| Formula | Space group | Theory | Remark | Result |
|---|---|---|---|---|
| La2AuGa12 | P4/nbm | r2SCAN | - | cell volume (Z = 2) 605.4 Å³ |
| Hf2Cu2GeSiBi2 | P-4m2 | PET-OMat-S (machine-learned potential) | - | cell volume 157.4 Å³; number of formula units Z 1 |
| InBNAs | R3m | PBEsol | - | cell volume (hexagonal axes) 177.2 Å³; number of formula units Z 3; volume per atom 14.77 Å³ |
| NpB₂Si | R3̄m | PET-OMat-S (machine-learned potential) | - | cell volume (hexagonal axes) 541.7 Å³; number of atoms in the cell 36 |
| MoTa₃Ge₂C₂ | P3m1 | r2SCAN+SOC | - | cell volume (Z = 1) 111.3 Å³ |
| GaCaSrSbO₆ | I4̄ | r2SCAN | - | cell volume (Z = 2) 238.0 Å³; volume per atom 11.90 Å³ |
| TeSe | Fm3̄m | PET-OMAD-S (machine-learned potential) | - | cell volume 208.7 Å³; number of formula units Z 4 |
| hafnium disulphide (HfS₂) | P6₃/mmc | r2SCAN+D3(BJ) | - | cell volume 132.6 Å³; number of formula units Z 2 |
| Ba2AlAu | P3m1 | MACE-MPA-0 (machine-learned potential) | - | cell volume (Z = 1) 167.0 Å³ |
| KNaH2Te2 | Pm | MACE-MPA-0+D3(BJ) (machine-learned potential) | doubtful: it relaxed to a cell whose proportions differ from the given one's by over 8% | cell volume 158.1 Å³; number of formula units Z 1 |
| In₃GaAl₂P₆ (indium gallium aluminum phosphide) | Pmm2 | LDA | - | cell volume 265.6 Å³; number of atoms in the cell 12 |
| Pd10Au2In3Bi | Pmmm | r2SCAN | - | cell volume 266.9 Å³; number of formula units Z 1 |
| L12-ordered CoNi₃ | - | SOGGA | - | cell volume 41.17 Å³; number of formula units Z 1; volume per atom 10.29 Å³ |
| SnSi4 | I-4m2 | HSE06 | - | cell volume 453.4 Å³; number of formula units Z 4; volume per atom 22.67 Å³ |
| elemental silver (Ag) | - | PET-OMat-S (machine-learned potential) | - | cell volume (4 atoms) 71.45 Å³ |
| AgHg₂AlTe₄ (silver mercury aluminum telluride) | I4̄2m | r2SCAN+rVV10 | - | cell volume 518.6 Å³; number of formula units Z 2 |